{"formula": "orthorhombic potassium aluminate (KAlO2)", "sg": "Pna2_1", "xc": "DFT-PBEsol", "unit-cell volume (16 atoms) [Å³]": 232.5}